Compound	Symmetry	Functional	Average volume per atom [Å³ per atom]
CuFeF<sub>4</sub>	C2/m, no. 12	r2SCAN	11.8